Task: estimate the r2SCAN+rVV10 result for nevskite (bismuth monoselenide) [P3̄m1, #164].
Answer: elastic compliance sum S11 + S12 at 0 K 13.5 1/TPa, elastic compliance S13 at 0 K -9.35 1/TPa and elastic compliance S33 at 0 K 42.3 1/TPa

Task: estimate the r2SCAN result for Zr10Al3Sb3 [P-62m].
Answer: E_form -0.7 eV per atom

Task: estimate the r2SCAN result for the (0001) surface of Mn5Ge3 [P63/mcm] (ending in half a plane of Mn over Mn3Ge3).
Answer: surface energy 1.1 J/m2

Task: estimate the r2SCAN result for Li₂MnGeSe₄ [Pmn2₁, #31].
Answer: electron DOS mass m_de 2.3 mₑ, conduction band effective density of states N_c at 300 K 8.9e+19 per cm³, spacing of the two lowest conduction bands in the spin channel of the CBM 0.00 eV, hole effective mass m_h* 2.2 mₑ, m*_DOS,h 2.5 mₑ and effective density of states in the valence band at 300 K 9.7e+19 per cm³